First-principles data

Task: estimate the PBEsol result for Al₈P₃As₅ (R3m, no. 160).
Answer: unit cell volume (hexagonal axes) 1055 Å³ and number of atoms in the cell 48